Simulation summary

crystal & method & remark & result \\
\hline
film of Ga$_{2}$AsP(100) [zincblende (110)] on CaF$_{2}$(110) & r²SCAN+rVV10 & - & ideal work of separation 0.83 J/m^2; shortest interatomic distance across the interface 2.04 Å; potential step due to the interface dipole 2.55 eV \\
Pm-3m YPd3(100) on I-4 ZnAl2Se4(001) & r²SCAN+rVV10 & this method failed a lab check: work of separation & ideal work of separation 1.42 J/m^2 \\
film of SnO$_{2}$(110) on TiS$_{3}$(001), lattice match 2 & r²SCAN+rVV10 & - & ideal work of separation 0.353 J/m^2; shortest interatomic distance across the interface 3.05 Å; potential step due to the interface dipole 0.450 eV \\
film of TiO$_{2}$(112) (I4$_{1}$/amd) on SrCN$_{2}$(01$\bar{1}$2) & r²SCAN+rVV10 & - & ideal work of separation 0.730 J/m^2; shortest interatomic distance across the interface 2.03 Å; potential step due to the interface dipole 2.35 eV \\